Calculations on Nb3B4 (Immm) (-1.6% (100) biaxial strain) with r2SCAN+SOC yield a density of states within about 0.2 eV of the Fermi level of 0.268 states/eV per atom, an energy relative to the unstrained cell of 10.89 meV/atom and a mean in-plane stress, positive in tension of -10.75 GPa.